Q: What does DFT-r2SCAN give for CoReO4 (Cmmm, #65)?
A: The conventional cell volume is 124.4 Å³ and the number of atoms in the cell is 12.

Q: What does DFT-r2SCAN give for Mo5B6 (Cmmm)?
A: The conventional cell volume (22 atoms) is 216.7 Å³.

Q: What does DFT-HSE06 give for Ti6AgSb2 (P-62m, #189)?
A: The conventional cell volume is 163.0 Å³ and the number of formula units Z is 1.

Task: estimate the vdW-DF-cx result for KZnAs (P63/mmc, #194).
Answer: conventional cell volume (Z = 2) 154.3 Å³

Task: estimate the MACE-MPA-0+D3(BJ) (machine-learned potential) result for LaY2Cu3O6 (C2/m, #12).
Answer: conventional cell volume (24 atoms) 392.7 Å³

Q: What does DFT-r2SCAN give for HfFe6Ga6 (Immm, #71)?
A: The conventional cell volume is 359.6 Å³ and the number of formula units Z is 2.

Q: What does DFT-PBEsol give for CaEuFe4Si4 (Cmmm, #65)?
A: The conventional cell volume (20 atoms) is 299.2 Å³.

Task: estimate the DFT-PBEsol result for Ca3Ag2Zn2P4 (P-3m1, #164).
Answer: conventional cell volume 216.1 Å³ and number of formula units Z 1

Q: What does DFT-PBE give for LaAg2In (Fm-3m, #225)?
A: The conventional cell volume (16 atoms) is 381.4 Å³.

Task: estimate the DFT-PBEsol result for InYO2 (Pmmm).
Answer: conventional cell volume (4 atoms) 56.95 Å³ and volume per atom 14.24 Å³

Task: estimate the DFT-r2SCAN result for Bi2Pd(SeO3)4 (P21/c, #14).
Answer: conventional cell volume (38 atoms) 600.4 Å³ and volume per atom 15.80 Å³

Q: What does DFT-r2SCAN give for BaCu2Ga5 (Immm, #71)?
A: The conventional cell volume (16 atoms) is 299.2 Å³.

Task: estimate the DFT-PBEsol result for LiVPtCd (F-43m, #216).
Answer: conventional cell volume (16 atoms) 234.8 Å³

Q: What does DFT-PBEsol give for TiMoZrC (P63mc, #186)?
A: The conventional cell volume is 119.0 Å³ and the number of atoms in the cell is 8.

Task: estimate the HSEsol result for CuAl2-type FeGe2.
Answer: conventional cell volume 171.1 Å³, number of atoms in the cell 12 and volume per atom 14.26 Å³

Task: estimate the rev-vdW-DF2 result for V2AuCu (P4mm, #99).
Answer: conventional cell volume 56.29 Å³ and number of atoms in the cell 4

Task: estimate the DFT-HSE06 result for GaAl4PAs4 (Imm2, #44).
Answer: conventional cell volume (20 atoms) 448.4 Å³

Task: estimate the WC result for BaSrCoNiO5 (Pmmm).
Answer: conventional cell volume 112.4 Å³ and number of atoms in the cell 9

Q: What does SCAN give for RhGe2 (Fm-3m)?
A: The conventional cell volume (12 atoms) is 200.2 Å³.

Q: What does DFT (LDA) give for stishovite (SiO2) (P42/mnm)?
A: The conventional cell volume (6 atoms) is 46.13 Å³.

Task: estimate the SevenNet-0 (machine-learned potential) result for Ni2Zn2Ge (P-3m1, #164).
Answer: conventional cell volume 69.42 Å³ and number of atoms in the cell 5

Task: estimate the DFT (LDA) result for InGaTe2 (I222, #23).
Answer: conventional cell volume 444.8 Å³ and number of atoms in the cell 16

Task: estimate the DFT-PBEsol result for Y2Ni2Al (Immm, #71).
Answer: conventional cell volume (10 atoms) 181.6 Å³ and volume per atom 18.16 Å³

Q: What does PET-OMAD-S+D3(BJ) (machine-learned potential) give for MgGeN2 (R3m)?
A: The conventional cell volume (hexagonal axes) is 140.6 Å³ and the number of formula units Z is 3.

Q: What does DFT-r2SCAN give for PdTe5 (P2/m, #10)?
A: The conventional cell volume (Z = 1) is 177.8 Å³.

Task: estimate the DFT-PBEsol result for Ta3VP4 (Pmm2).
Answer: conventional cell volume 118.8 Å³ and number of atoms in the cell 8

Task: estimate the DFT-HSE06 result for InSnO3 (P-31m).
Answer: conventional cell volume (10 atoms) 171.0 Å³

Q: What does DFT-PBE give for Tl2TeI6 (P21/c)?
A: The conventional cell volume (Z = 2) is 801.0 Å³.

Q: What does DFT (LDA) give for zinc-blende SiGe (F-43m)?
A: The conventional cell volume is 164.7 Å³ and the number of formula units Z is 4.

Task: estimate the DFT-PBEsol result for Mg3CdS4 (P-43m, #215).
Answer: conventional cell volume 184.4 Å³ and number of atoms in the cell 8

Task: estimate the PET-OMat-S (machine-learned potential) result for BaMgO2 (P3121, #152).
Answer: conventional cell volume (Z = 3) 211.2 Å³

Task: estimate the DFT-r2SCAN result for La6FeSn2 (Fm-3m, #225).
Answer: conventional cell volume (36 atoms) 1111 Å³ and volume per atom 30.87 Å³